Calculated properties

B3 In4 P6 Sb1 (space group R3m, #160) by HSE => volume of the unit cell (hexagonal axes, Z = 3) 854.7 Å³, volume per atom 20.35 Å³
H4 Rb4 S3 Te1 (space group Cm, #8) by r2SCAN+D3(BJ) => volume of the unit cell 608.6 Å³, number of formula units Z 2
4H diamond (C) (space group P6₃/mmc, #194) by PET-OMAD-S (machine-learned potential) => unit-cell volume (8 atoms) 45.02 Å³
Ga3 In2 Sb5 (space group R3m, #160) by GGA-PBE => unit cell volume (hexagonal axes, 30 atoms) 993.3 Å³
CsRb2TlRe4Te10 (space group R3) by r2SCAN+rVV10 => unit cell volume (hexagonal axes) 5894 Å³, number of formula units Z 9
tetragonal LaVO₄ by PET-OMat-S+D3(BJ) (machine-learned potential) => unit cell volume (Z = 4) 367.3 Å³
Cl6 Na1 Rb2 Tm1 (space group Fm3̄m, #225) by r2SCAN0 => unit cell volume (40 atoms) 1170 Å³
Cl1 Cs2 F5 Na1 V1 (space group I4mm, #107) by PET-OMat-S+D3(BJ) (machine-learned potential) => unit-cell volume 387.4 Å³, number of atoms in the cell 20
rhombohedral BiI3 (space group R-3) by PBE+D3 => unit cell volume (hexagonal axes) 1012 Å³, number of atoms in the cell 24
TmOI (space group P4/nmm) by r2SCAN+rVV10 => cell volume 135.7 Å³, number of atoms in the cell 6, volume per atom 22.62 Å³
Se3 Ta4 Te1 Zr4 (space group I4mm, #107) by rVV10 => unit cell volume 522.9 Å³, number of atoms in the cell 24, volume per atom 21.79 Å³
zinc-blende InSb (space group F-43m) by LDA => volume of the conventional unit cell (8 atoms) 272.1 Å³